## α-Mg3Bi2 (P-3m1)
PBE results
conventional cell volume (5 atoms): 143.2 Å³
volume per atom: 28.64 Å³

## AlPt<sub>2</sub>Pd (P4/mmm)
OFR2 results
unit cell volume: 57.86 Å³
number of atoms in the cell: 4

## Zr<sub>2</sub>Sb (Pnma)
r2SCAN results
cell volume (Z = 4): 273.0 Å³
volume per atom: 22.75 Å³

## inverse Heusler Fe2CoSi (F-43m)
LDA results
unit cell volume (16 atoms): 164.2 Å³